Calculated properties

compound  space group  system  theory  remark  formation energy [eV per atom]  experiment
Ag1 Cu1 F6 K2  P21/c  -  r²SCAN+U+rVV10  -  -2.23  -
Ag6 Cu1  R-3  -  DFT (r2SCAN)  -  0.06  -
C3 W1 Zr5  P3m1  -  DFT (PBEsol)  -  -0.53  -
Cd2 K2 O7 Si2  P-31m  -  DFT (r2SCAN)  -  -2.30  -
Ba1 Hg1 In1  C2/m  -  DFT (r2SCAN)  -  -0.60  -
Ag7 Cu3  P4/mmm  -  r²SCAN+SOC  doubtful: it includes the strain energy of another functional's geometry  0.04  -
Al1 Ba2 Ca1 Ge2  Ibam  -  DFT (r2SCAN)  -  -0.58  -
Br3 Cl1 Ge1 Rb2  Immm  -  BEEF-vdW  -  -1.52  -
Ge2 Hf1 O7 Sr1  C2  -  DFT (r2SCAN)  -  -2.68  -
Ni1 Te8 Ti4  C2/m  -  r²SCAN+rVV10  -  -0.74  -
Fe1 Mn2 Ni9  P-3m1  -  MS-B86bl  doubtful: it includes the strain energy of another functional's geometry  -0.17  -
Co9 Mo1 V2  P-3m1  -  DFT (r2SCAN)  -  0.06  -
Al2 As1 Cu1 Se2  I-4m2  -  DFT (r2SCAN)  -  -0.70  -
Y6GaSe2S3  C2/m  -  DFT (r2SCAN)  -  -1.96  -
Ga2 Ge1 P4 Zn1  I-4  no spin  DFT (r2SCAN)  -  -0.40  -
O6 Se1 Sr3  Cc  -  DFT (r2SCAN)  -  -2.32  -
Ba2 Br2 F1 Te1  Ibam  -  r²SCAN+rVV10  -  -2.67  -
ordered KSe0.5S1.5  P21/c  -  r²SCAN+rVV10  -  -0.77  -
Cu1 Nb1 Ru1 Ta1  P2/m  -  MACE-MPA-0 (machine-learned potential)  -  -0.07  -
Rh3 Ru1 Zr4  Amm2  -  MS0  doubtful: it includes the strain energy of another functional's geometry  -0.84  -
Ti4AgBi  Cmmm  -  DFT (r2SCAN)  -  -0.09  -
O1 Sc3 Tl1  Pm-3m  -  DFT (PBEsol)  -  -1.54  -
Ag3 Ge1  Pm-3m  -  DFT (LDA)  -  0.08  -
As1 Sb1 Se3  P21/c  -  DFT (r2SCAN)  -  -0.20  -
In8 Ni1 Y2  P4/mmm  -  DFT (r2SCAN)  -  -0.44  -
Ca4 Mg2 S1 Te5  C2/m  -  DFT (r2SCAN)  -  -1.66  -
ferruccite (sodium tetrafluoroborate)  -  -  DFT (r2SCAN)  -  -3.18  formation enthalpy -1844.7 kJ/mol, or -3.1865 eV/atom (298 K)
B2 In1 Ir5 Sc2  P4/mbm  -  DFT (r2SCAN)  -  -0.81  -
SnPb3SeTe3  R3m  -  DFT (r2SCAN)  -  -0.48  -
Ag3 Au2 La3  P-62m  -  DFT (r2SCAN)  -  -0.54  -
ZrMoP  Pnma  -  DFT (r2SCAN)  -  -0.99  -
La2 Pd9 Sr1  R-3m  -  DFT (r2SCAN)  -  -0.69  -